Calculated properties

| compound | space group | functional | formation energy [eV per atom] |
|---|---|---|---|
| orthorhombic Ag₃In₂Sn | Cmcm | r2SCAN meta-GGA | 0.02 |